[sX-LDA] In2Ga2AlAs5 [R3m, rhombohedral]: calculated direct band gap = 0.431 eV
[DD-r2SCANH] wurtz-stannite Cu2ZnSiS4, uniaxial strain ∥ [001]: +1.5%, transverse dimensions constant: calculated direct band gap = 2.716 eV, median optical transition energy = 7.266 eV [experiment: unstrained Cu2ZnSiS4 (wurtz-stannite, Pmn21): smallest direct gap 3.39 eV (single crystal, E perpendicular to c, extrapolated to 0 K, piezoreflectance)]